At the r2SCAN+rVV10 level, C5H8ClN3 [C2/m] shows a mean Bader charge (C) of 0.41 e, a mean Bader charge (H) of 0.33 e, a mean Bader charge (N) of -1.30 e and a mean Bader charge (Cl) of -0.78 e.

According to DFT-r2SCAN, Cr2Co5Ir [Amm2] has a mean Bader charge (Cr) of 0.82 e, a mean Bader charge (Co) of -0.11 e and a mean Bader charge (Ir) of -1.09 e.